DFT results

With r2SCAN meta-GGA, we obtain for SrZrO3 (space group P4mm) a mean atoms-in-molecules (AIM) charge on Sr of 1.64 e, a mean atoms-in-molecules (AIM) charge on Zr of 2.65 e and a mean atoms-in-molecules (AIM) charge on O of -1.43 e.